Calculated properties

[r2SCAN+U] Ti10BaO20 (P-1): conduction-band effective mass at 13° from [111] = 3.6 m0, conduction-band effective mass at 26° from [1−1−1] = 7.2 m0, conduction-band effective mass at 14° from [01−1] = 11 m0
[DD-r2SCANH with spin-orbit coupling] BaRbP (Pbcn): bandgap difference (lowest direct − fundamental, DD-r2SCANH) = 0.07 eV
[r²SCAN] Al8MoSc3 (R3m): first-neighbor distance r(Al–Al) = 2.59 angstrom, NN Sc–Al separation = 3.00 angstrom, NN Mo–Al separation = 3.03 angstrom
[PET-OMat-S+D3(BJ) (machine-learned potential)] AlPSiS (P3m1): frequency of the lowest Γ-point optical mode (negative values denote imaginary frequencies) = 76.33 cm⁻¹